We ran r2SCAN meta-GGA on Ir2TaAl (P4/mmm, #123) and found that its absorptive part of the interband relative permittivity at 3 eV is 19 and its absorptive part of the interband relative permittivity at 5 eV is 12. We ran r2SCAN meta-GGA on Au4ZnAl2 (Pbam, #55) and found that its absorptive part of the interband relative permittivity at 0.5 eV is 75, its absorptive part of the interband relative permittivity at 0.75 eV is 45, its absorptive part of the interband relative permittivity at 1 eV is 29, its absorptive part of the interband relative permittivity at 1.25 eV is 26, its absorptive part of the interband relative permittivity at 1.5 eV is 22 and its absorptive part of the interband relative permittivity at 2 eV is 19. When Mg6Pt2In (Immm, #71) is calculated with r2SCAN meta-GGA, the absorptive part of the interband relative permittivity at 0.5 eV is 135, the absorptive part of the interband relative permittivity at 0.75 eV is 59, the absorptive part of the interband relative permittivity at 1 eV is 49, the absorptive part of the interband relative permittivity at 1.25 eV is 36, the absorptive part of the interband relative permittivity at 1.5 eV is 28 and the absorptive part of the interband relative permittivity at 2 eV is 15. When Ca2Pd3ZnSi4 (P-4m2) is calculated with r2SCAN meta-GGA, the absorptive part of the interband relative permittivity at 3 eV is 6.2 and the absorptive part of the interband relative permittivity at 5 eV is 6.8. We ran r2SCAN meta-GGA on Sr2Pt4Zn3In (P-4m2, #115) and found that its absorptive part of the interband relative permittivity at 0.5 eV is 50, its absorptive part of the interband relative permittivity at 0.75 eV is 47, its absorptive part of the interband relative permittivity at 1 eV is 40, its absorptive part of the interband relative permittivity at 1.25 eV is 35, its absorptive part of the interband relative permittivity at 1.5 eV is 25 and its absorptive part of the interband relative permittivity at 2 eV is 16. We ran r2SCAN meta-GGA on SrIr4In8 (I4/mmm, #139) and found that its absorptive part of the interband relative permittivity at 3 eV is 9.5 and its absorptive part of the interband relative permittivity at 5 eV is 11. We ran r2SCAN meta-GGA on La2Pt7 (R-3m) and found that its absorptive part of the interband relative permittivity at 0.5 eV is 87, its absorptive part of the interband relative permittivity at 0.75 eV is 51, its absorptive part of the interband relative permittivity at 1 eV is 40, its absorptive part of the interband relative permittivity at 1.25 eV is 34, its absorptive part of the interband relative permittivity at 1.5 eV is 34 and its absorptive part of the interband relative permittivity at 2 eV is 26. When Pd5InBi2 (I4/mmm, #139) is calculated with r2SCAN meta-GGA, the absorptive part of the interband relative permittivity at 3 eV is 11 and the absorptive part of the interband relative permittivity at 5 eV is 7.6.